DFT results

compound; space group; theory; remark; result
CaGeB; P-6m2; r²SCAN; -; total spin moment 0.00 μB/formula unit
tetragonal Rb2KHoF6; I4/m, tetragonal; CAM-B3LYP; another spin order may be lower; total spin moment 4.0 μB/formula unit
trigonal Ti6O2N; P-31m, trigonal; r²SCAN; -; magnetic moment 0.00 μB/formula unit
triclinic ZnCuP2O7; P1, triclinic; HSE; another spin order may be lower; net magnetic moment 1.00 μB per formula unit